DFT results

MoIr [P4/mmm]
functional: HISS+SOC
density of electronic states g(E) within roughly 0.2 eV on either side of the Fermi level: 0.354 states/eV per atom
mean carrier speed at the Fermi energy: 9.550 10⁵ m/s